Calculated properties

Si$_{3}$O$_{6}$S (P2$_{1}$)
functional: DFT (r2SCAN)
shear modulus: 34 GPa
Young's modulus: 70 GPa

Mn$_{3}$ZnCN (P$\bar{3}$m1)
functional: DFT (r2SCAN)
shear modulus: 101 GPa
Young's modulus: 244 GPa
Poisson ratio: 0.21
density: 6.61 g/cm³
hydrostatic bulk modulus: 140 GPa
universal anisotropy index: 0.01

ThFe$_{4}$Al$_{8}$ intermetallic (I4/mmm)
functional: DFT (r2SCAN)
shear modulus: 86.1 GPa
Young's modulus: 208 GPa
Poisson ratio: 0.21
density: 5.69 g/cm³
hydrostatic bulk modulus: 118 GPa
universal anisotropy index: 0.33

Cu$_{2}$BeSnTe$_{4}$ (copper beryllium tin telluride) (Pmn2$_{1}$)
functional: r2SCAN+rVV10
shear modulus: 27 GPa
Young's modulus: 70 GPa

ZrTa4Mn5 (P4/mmm)
functional: DFT (r2SCAN)
shear modulus: 112 GPa
Young's modulus: 289 GPa
Poisson ratio: 0.29
density: 12.5 g/cm³
hydrostatic bulk modulus: 230 GPa
universal anisotropy index: 0.60

Cs2NiH6 (Fm-3m)
functional: DFT (r2SCAN)
shear modulus: 5.9 GPa
Young's modulus: 15.5 GPa
Poisson ratio: 0.32
density: 3.24 g/cm³
hydrostatic bulk modulus: 14.4 GPa
universal anisotropy index: 0.00

tau-boride Ti$_{3}$Co$_{20}$B$_{6}$
functional: DFT (r2SCAN)
shear modulus: 121 GPa
Young's modulus: 310 GPa

C$_{26}$H$_{32}$F$_{2}$S$_{2}$ (P$\bar{1}$)
functional: r2SCAN+rVV10
shear modulus: 4.0 GPa
Young's modulus: 10.9 GPa
Poisson ratio: 0.34
density: 1.37 g/cm³
hydrostatic bulk modulus: 10.8 GPa
universal anisotropy index: 2.7